First-principles data

FrH (Fm-3m, cubic); DFT (r2SCAN); calculated Kane energy of the transition across the least direct gap 1.39 eV
Cs5GeO3(NH)(NH2) (P1, triclinic), gap: HSE06, wavelength: 589, thickness: 500; DFT (r2SCAN); calculated Kane energy of the transition across the least direct gap 0.18 eV
Hg2WO4 (C2/c, monoclinic); DFT (r2SCAN); calculated Kane energy of the transition across the least direct gap 1.71 eV
SrCuO2 (Cmcm, orthorhombic); r2SCAN+U; calculated Kane energy of the transition across the least direct gap 0.00 eV; calculated height of the onset of absorption above the band gap 0.06 eV; birefringence at 589 nm 1.247; refractive index at 589 nm 2.68
MoAsO4 (Pna2_1, orthorhombic), gap: HSE06, wavelength: 589, thickness: 500; r2SCAN+U; calculated Kane energy of the transition across the least direct gap 0.07 eV